Computed values

ordered NaSbSe1.5S0.5 in Pm | HSE06 | onset of strong absorption (10 per μm): 2.178 eV | reflectance at 589 nm: 34.74 % | refractive index at 589 nm: 3.833 | extinction coefficient at 589 nm: 0.366 | refractive index at 193 nm: 1.217 | extinction coefficient at 193 nm: 2.171
AuAlTiSe4 in I-4, on the lattice of AgAlTiSe4 | HSE06 | onset of strong absorption (10 per μm): 2.234 eV | reflectance at 589 nm: 30.90 % | refractive index at 589 nm: 3.491 | extinction coefficient at 589 nm: 0.200 | refractive index at 193 nm: 1.989 | extinction coefficient at 193 nm: 1.252
CdO (cadmium(II) oxide) in R3m | AK13 | onset of strong absorption (10 per μm): 2.460 eV | reflectance at 589 nm: 12.39 % | refractive index at 589 nm: 1.990 | extinction coefficient at 589 nm: 0.381 | refractive index at 193 nm: 1.607 | extinction coefficient at 193 nm: 0.577 [experimental value: CdO (NaCl type, Fm-3m): refractive index 2.49 (average over various wavelengths)]
SnTe (tin(II) telluride) in P6_3/mmc, initial structure: wurtzite | HSE06 | onset of strong absorption (10 per μm): 1.063 eV | reflectance at 589 nm: 48.86 % | refractive index at 589 nm: 3.079 | extinction coefficient at 589 nm: 2.728 | refractive index at 193 nm: 0.965 | extinction coefficient at 193 nm: 1.574 [experimental value: SnTe (rock salt, Fm-3m): refractive index 6.5 (300 K)]
ordered CsTe0.75Se0.25 in Pm | PBEsol | onset of strong absorption (10 per μm): 1.646 eV | reflectance at 589 nm: 19.44 % | refractive index at 589 nm: 2.195 | extinction coefficient at 589 nm: 0.831 | refractive index at 193 nm: 1.396 | extinction coefficient at 193 nm: 1.369